When tetragonal LaAu2Ga2 in #139 is calculated with r2SCAN, the Ga quadrupolar coupling constant CQ (absolute value) is 5.08 MHz and the max. NQR freq. (Ga) is 2.54 MHz.